compound & symmetry & method & net moment [μB/formula unit] \\
\hline
CMgTh₃ & Pm3̄m & r2SCAN & 0.00 \\
BrCsORb₂ & P4/mmm & r2SCAN+rVV10 & 0.00 \\